Ag3K3As2 in R-3m by hybrid DFT (HSE06) => conventional cell volume (hexagonal axes, 24 atoms) 684.5 Å³
YBa2O3 in I4mm by r2SCAN+rVV10 => cell volume V (Z = 2) 261.4 Å³, volume per atom 21.78 Å³
Ag5FCl4 in I4/mmm by DFT (PBEsol) => unit-cell volume (20 atoms) 408.8 Å³
CdHg2Zn5S8 in Pm by PET-OMat-S (machine-learned potential) => cell volume V 359.6 Å³, number of atoms in the cell 16, volume per atom 22.48 Å³
TaNiB4 in Cmmm by DFT (r2SCAN) => volume of the conventional unit cell (24 atoms) 200.9 Å³, volume per atom 8.373 Å³
ReRb3NCl5 in P1 by rev-vdW-DF2 => unit cell volume (Z = 1) 281.1 Å³, volume per atom 28.11 Å³
Mg2Zn in I4/mcm by vdW-DF-cx => unit cell volume 231.6 Å³, number of formula units Z 4
ZnGaAsS in R3m by hybrid DFT (HSE06) => unit cell volume (hexagonal axes, Z = 3) 258.8 Å³, volume per atom 21.57 Å³
Pb3Mn3Se5Te in P3m1 by DFT (PBEsol) => volume of the conventional unit cell 288.4 Å³, number of formula units Z 1
Hf2SiN in P6_3/mmc by DFT (r2SCAN) => unit cell volume 118.0 Å³, number of formula units Z 2
AlMn3Ta2 in Cmmm by MACE-MPA-0 (machine-learned potential) => cell volume V (12 atoms) 166.2 Å³
MnNbB4 in Pmmm by DFT (PBE) => cell volume V (6 atoms) 51.56 Å³
rock-salt TiN in Fm-3m by DFT (PBE) => unit cell volume (Z = 4) 76.94 Å³, volume per atom 9.617 Å³
AgAs2P2Br in P-1 by DFT (r2SCAN) => unit cell volume (12 atoms) 298.2 Å³
SnSe (tin selenide) in R3m by r2SCAN+rVV10 => unit cell volume (hexagonal axes) 162.1 Å³, number of atoms in the cell 6
TaAlCN in P3m1 by PET-MAD-S 1.6 (machine-learned potential) => unit cell volume 50.01 Å³, number of formula units Z 1, volume per atom 12.50 Å³